Simulation summary

crystal  space group  case  functional  remark  ε(1−/2−) − Ev [eV]  Ec − ε(1−/2−) [eV]
Zn2SnSe4  I-4  Zn on Sn's site  DFT-HSE06  further charges may be stable  0.75  1.02